Simulation summary

## orthorhombic PtRh<sub>11</sub>CrMo<sub>3</sub> [Amm2]
r2SCAN results
unit-cell volume (Z = 2): 448.0 Å³
volume per atom: 14.00 Å³

## trigonal ordered GaTe<sub>0.5</sub>Se<sub>0.25</sub>S<sub>0.25</sub> [P3m1]
SevenNet-0+D3(BJ) (machine-learned potential) results
unit cell volume: 209.5 Å³
number of atoms in the cell: 8
volume per atom: 26.19 Å³

## trigonal ordered Mg<sub>0.25</sub>Hg<sub>0.25</sub>Zn<sub>0.5</sub>Se [P3m1]
r2SCAN results
volume of the unit cell (8 atoms): 201.8 Å³

## monoclinic PbZn<sub>2</sub>SeS<sub>3</sub> [Cm]
HSE06 results
volume of the conventional unit cell (Z = 2): 340.9 Å³
volume per atom: 24.35 Å³

## Ta5Al [Cmmm]
r2SCAN+rVV10 results
unit cell volume (Z = 2): 209.9 Å³

## BaAg2SbCl8 [P-1]
r2SCAN+rVV10 results
unit cell volume: 333.8 Å³
number of atoms in the cell: 12

## monoclinic Zn<sub>3</sub>CdSe<sub>2</sub>Te<sub>2</sub> [Pm]
Stillinger-Weber (force field) results
cell volume V: 213.5 Å³
number of formula units Z: 1
volume per atom: 26.69 Å³

## rhombohedral AgBaF<sub>6</sub> [R-3m]
PBEsol results
unit cell volume (hexagonal axes): 347.7 Å³
number of atoms in the cell: 24

## Ca2YS3 [P-3m1]
LDA results
unit-cell volume (Z = 1): 124.8 Å³

## InGa3Al2As6 [Pm]
GFN1-xTB (tight binding) results
unit cell volume: 280.5 Å³
number of formula units Z: 1
volume per atom: 23.38 Å³

## rhombohedral GaBr<sub>3</sub>Cl<sub>6</sub> [R-3]
r2SCAN+rVV10 results
volume of the conventional unit cell (hexagonal axes): 795.6 Å³
number of atoms in the cell: 30

## monoclinic SnW<sub>2</sub>Se<sub>5</sub>Te [Cm]
optB88-vdW results
volume of the conventional unit cell: 454.7 Å³
number of formula units Z: 2

## triclinic TlNaKRbF<sub>6</sub> [P-1]
HSEsol results
volume of the unit cell: 699.2 Å³
number of atoms in the cell: 40
volume per atom: 17.48 Å³

## tetragonal GaNiMo [I4mm]
r2SCAN+rVV10 results
unit cell volume: 78.46 Å³
number of formula units Z: 2
volume per atom: 13.08 Å³

## trigonal Au<sub>4</sub>Ti<sub>4</sub>C<sub>3</sub> [P-3m1]
r2SCAN results
volume of the unit cell: 150.4 Å³
number of formula units Z: 1

## trigonal dimagnesium silicate [P-3m1]
SOGGA results
unit-cell volume (Z = 2): 145.8 Å³